| crystal | space group | functional | remark | M$_{tot}$ per f.u. [μ_B] |
|---|---|---|---|---|
| BaAg6Sn2 | R-3m | r2SCAN+rVV10 | - | 0.00 |
| Ag1 Ca3 O4 | Pm$\bar{3}$m | r²SCAN | - | 0.00 |
| Cs1 Cu1 La2 S4 | C2/m | r2SCAN+rVV10 | - | 0.00 |
| rutile-type CaCl$_{2}$ | - | HSE | - | 0.00 |
| Ag1 Au1 Cs2 S2 | Pmma | r²SCAN | - | 0.00 |
| Li2MgCrRe2B6P12 | P31m | HSE | - | 0.00 |
| Cr2 Ni1 O4 | P4$_{3}$2$_{1}$2 | r2SCAN+U | the magnetic order is undecided | 1.00 |
| K2TeO3 | P-3 | r²SCAN | - | 0.00 |
| Ca1 H1 Na1 O1 | Pm | r²SCAN | - | 0.00 |
| Cu1 In3 La2 | P3m1 | r²SCAN | - | 0.00 |
| Na2 Ni1 O6 Os1 | P2$_{1}$/c | PBE+U | - | 0.00 |
| Mg4OsN4 | P-43m | GGA-PBE | doubtful; another spin order may be lower | 1.84 |
| Ge5 Ti3 V3 | C2/m | r²SCAN | - | 0.00 |
| N5 Ti4 | I4/m | r²SCAN | - | 0.00 |
| LaMnGe3 | P63/mmc | GGA-PBE | - | 2.01 |
| Au2 Cd1 Ge1 Te4 | I$\bar{4}$2m | r²SCAN | - | 0.00 |
| Bi1 In1 Pd2 | P4/mmm | r²SCAN | - | 0.00 |
| Ca2 F2 O2 | C2/m | r2SCAN+rVV10 | - | 0.00 |
| Ce1 K1 Te2 | R$\bar{3}$m | r2SCAN+rVV10 | - | 0.00 |
| B2 HfCo | - | PW91 | doubtful | 0.76 |
| lanarkite (Pb$_{2}$O(SO$_{4}$)) | - | GGA-PBE | - | 0.00 |
| Ba2 Sc2 Te5 | Cmc2$_{1}$ | r²SCAN | - | 0.00 |
| CuZrF6·4H2O | P21/c | r2SCAN+rVV10 | - | 1.0 |
| B4 Ho1 Ru2 Y1 | Pmc2$_{1}$ | r²SCAN | 4f moments left out | 0.00 |